## SrCaHfTiO6 [I-4]
PBEsol results
formation enthalpy: -3.37 eV/atom

## PbNdO₂I [Cmcm]
PBE results
formation enthalpy: -2.03 eV/atom

## Mg₂Ni₃Si Laves phase
r²SCAN results
formation enthalpy: -0.44 eV/atom

## ScPt₂In [Fm-3m]
PBE results
formation enthalpy: -0.91 eV/atom

## UMnAsN [P4/nmm]
r2SCAN+rVV10 results
formation enthalpy: -1.19 eV/atom

## CsTaO3 [Pm-3m]
r²SCAN results
formation enthalpy: -2.62 eV/atom

## LaCI [C2/m]
r2SCAN+rVV10 results
formation enthalpy: -1.10 eV/atom

## ordered CdSe₀.₂₅Te₀.₇₅ [P-4m2]
PBEsol results
formation enthalpy: -0.41 eV/atom